Simulation summary

formula  symmetry  functional  main component Vzz of the EFG tensor at In [×10²¹ V/m²]  asymmetry parameter of the electric field gradient at In  magnitude of the In quadrupole coupling constant [MHz]  highest pure quadrupole resonance frequency of indium [MHz]  main component Vzz of the EFG tensor at Sn [×10²¹ V/m²]  asymmetry parameter of the electric field gradient at Sn
Y₄InSnO  No. 63  DFT-r2SCAN  -4.55  0.63  84.8  13.7  3.79  0.59